Computed values

Sc3ZnN (Pm-3m) by r2SCAN -> reflectance (450 nm) 49 %, reflectance (550 nm) 50 %, reflectance (633 nm) 49 %, reflectance (650 nm) 48 %
Sn2Cd3Se3TeS (Cm), on the lattice of Cd3Zn2Se3TeS by r2SCAN (remark: doubtful: a control may not isolate what it is meant to, or may not be quite as described) -> calculated band gap 1.16 eV
Ga3MgCa4 (P4/mmm) by r2SCAN -> interband ε2 (3 eV) 7.0, interband ε2 (5 eV) 3.9
Be2BO6N (C2) by r2SCAN+rVV10 -> density 2.27 g/cm³, cohesive energy 5.56 eV/atom
Cr3Mg2O8 (P-1) by r2SCAN+U -> elastic constant (C44) 70.6 GPa, elastic constant (C55) 91.8 GPa, elastic constant (C66) 58.7 GPa, elastic constant (C14) -13.1 GPa, elastic constant (C15) 10.5 GPa, elastic constant (C16) 1.2 GPa
MgGaScO4 (R3m) by PBEsol (remark: doubtful) -> hole mass (harmonic mean over directions) 1.458 m_e
BiRuO4 (C2/c), (301) surface, ending in BiRuO4 over BiRuO4 by r2SCAN -> filled surface states above valence top 0.13 eV, tensile surface stress averaged over directions -0.9 N/m
ordered ZnTe0.5S0.5 (P-4m2), free carriers (electrons) by r2SCAN + spin-orbit coupling -> Seebeck coefficient at 300 K (doping 1e+18 per cm³) -268 μV/K, Seebeck coefficient at 300 K (doping 1e+19 per cm³) -104 μV/K, Seebeck coefficient at 300 K (doping 1e+20 per cm³) -30 μV/K
tungsten dinitride (WN2) (P6422) by r2SCAN shifted to the HSE06 gap -> calculated onset above band gap 0.26 eV, onset of direct absorption at 10 per μm 2.24 eV, direct absorption at 589 nm 4.2 per μm, efficiency of an ideal solar cell 0.5 μm thick by direct absorption 21.4 %
Zr2MnCu (P4/mmm) by r2SCAN -> log moment slope with log volume 1.11, hydrostatic bulk modulus 101 GPa
ordered WSe0.5S1.5 (Pm), sulfur-on-tungsten antisite defect, site 1b at 0.49 0.5 1.0 by r2SCAN+rVV10 with HSE06 band edges -> unpaired electrons (charge 0) 0.00, unpaired electrons (charge -1) 1, unpaired electrons (charge -2) 0.00
OsRhYb2O6 (C2/m) by r2SCAN -> field gradient Vzz (Rh) 1.91 ×10²¹ V/m²
In2TeS4 (I4/m), at 600 K by r2SCAN+rVV10 -> frequency below which heat is carried (50%) 36 cm-1, frequency below which heat is carried (90%) 93 cm-1
W2Nb (Fmmm) by r2SCAN -> electrons per atom (filled shells, Nb 4d) 4.3, band centre from the Fermi level (filled shells, Nb 4d) -2.09 eV, electrons per atom (filled shells, W 5d) 4.9, band centre from the Fermi level (filled shells, W 5d) -2.62 eV
Al5Co (P-3m1) by PET-OMat-S (machine-learned potential) -> lowest optical phonon at the zone centre (negative if imaginary) 62.99 cm⁻¹
Pb2Cu3O14N2Se2 (Cmc21) by r2SCAN+rVV10 -> energy above hull 21 meV/atom, cohesive energy 4.02 eV/atom, density 5.03 g/cm³, formation energy with spin-orbit coupling -0.796 eV/atom